Calculated properties

| Formula | Symmetry | System | Theory | Enthalpy of formation [eV atom⁻¹] | experiment |
|---|---|---|---|---|---|
| V2WOs | Fm-3m | - | r2SCAN | -0.3 | - |
| In3AlP4 | P-4m2 | - | PBEsol | -0.3 | - |
| Li7Zn5Ge3 | P-43m | - | r2SCAN | -0.3 | - |
| LuO(OH) (lutetium oxyhydroxide) | R3m | - | r²SCAN+D4 | -2.8 | - |
| CuTa2Se4 | Pmc21 | - | r2SCAN | -0.8 | - |
| K3ZnPH2 | R3m | - | r2SCAN | -0.4 | - |
| Ti2Ni3Al | P-3m1 | - | PBE | -0.5 | - |
| K2NaInBi2 | Pmc21 | - | r²SCAN+rVV10 | -0.5 | - |
| Sc3Al2C2O2N | R-3m | - | r2SCAN | -2.0 | - |
| TaNbCN | P3m1 | 1 + 1 superlattice | PBEsol | -0.8 | - |
| beta-gallium(III) selenide | Cc | - | HSE06+D3 | -0.7 | Ga2Se3 (phase not stated): formation enthalpy = -406 kJ/mol (298 K, emf cell) |
| SiI2ClF5 | P1 | - | r²SCAN+D4 | -2.1 | - |
| SnO2 (tin dioxide) | P3121 | - | MACE-MPA-0+D3(BJ) (machine-learned potential) | -1.5 | SnO2 (tetragonal, P42/mnm): formation enthalpy = -577.63 kJ/mol (298 K) |
| YSc2AlN4 | Cmmm | - | r2SCAN | -1.8 | - |
| Na4Bi2HgO8 | P2 | - | r2SCAN | -1.3 | - |
| LiY2PO6 | P21/c | - | r2SCAN | -3.1 | - |